r2SCAN+rVV10 gives C₈H₂₀N₆NiS₂ [P-1, No. 2] an elastic constant (C11) of 22.0 GPa, an elastic constant (C12) of 8.8 GPa, an elastic constant (C13) of 14.7 GPa, an elastic constant (C22) of 26.4 GPa, an elastic constant (C23) of 8.6 GPa and an elastic constant (C33) of 41.7 GPa.
r2SCAN + spin-orbit coupling predicts that electron carriers in CuP₃O₈ [C2/m, No. 12] has a highest power factor over relaxation time (with a coefficient of at least 100 microvolt per K, 300 K) of 3.6 ×10¹⁰ W/(m K² s), a highest power factor over relaxation time (with a coefficient of at least 100 microvolt per K, 600 K) of 10 ×10¹⁰ W/(m K² s) and a highest power factor over relaxation time (with a coefficient of at least 100 microvolt per K, 900 K) of 26 ×10¹⁰ W/(m K² s).
r2SCAN+rVV10 gives P6₃/mmc PtSn(10-10) covered by I4₁/amd Sn(110) a work of separation of 1.45 J/m², a shortest distance across of 2.76 Å and a contact potential of 0.0433 eV.
HSE06 hybrid DFT gives In3GaBN5 [R3m] a computed band gap of 1.08 eV.